At the SevenNet-0 (machine-learned potential) level, Mn2AuZn [P4/mmm] (remark: not the ground state) shows a cell volume V (Z = 1) of 63.17 Å³. According to r2SCAN meta-GGA, double perovskite strontium aluminum tantalate has a unit cell volume of 473.4 Å³, a number of formula units Z of 4 and a volume per atom of 11.83 Å³. At the r2SCAN+rVV10 level, Mg4HgCd2ZnSb16 [P1] shows a volume of the conventional unit cell of 828.5 Å³ and a number of formula units Z of 1. At the PET-OMAD-S (machine-learned potential) level, LuBi2O4Cl [P4/mmm] shows a unit cell volume of 130.8 Å³, a number of formula units Z of 1 and a volume per atom of 16.35 Å³. At the DFT (PBEsol) level, Cu12Sn3Sb [Pmm2] shows a unit cell volume of 222.9 Å³ and a number of atoms in the cell of 16. According to AM05, fcc elemental tantalum has a unit cell volume (4 atoms) of 72.69 Å³. According to r2SCAN meta-GGA, Tb2AlGe3 [Pnma] has a cell volume (24 atoms) of 507.1 Å³. According to HISS, Ni3AuSn2Sb [P1] has a unit cell volume (Z = 1) of 118.5 Å³.